Calculated properties

Within DFT (r2SCAN), Fe$_8$Ge$_2$B$_3$ [Pmmn, no. 59] is found to have a bulk modulus of 186 GPa.

MgTa$_2$S$_4$ [Imm2, no. 44] (8 GPa) was studied in DFT (PBEsol) (remark: doubtful: the gap is so narrow that the bands may be crossed or inverted), where its calculated band gap equals 0.14 eV.

Within DFT (r2SCAN), MgNiH3 [Pm-3m] is found to have a bulk modulus of 119 GPa.

Hf$_2$NiCu$_3$ [P4mm, no. 99] was studied in DFT (r2SCAN), where its magnetisation equals 0.034 T and its spin polarisation at Fermi level equals 9 %.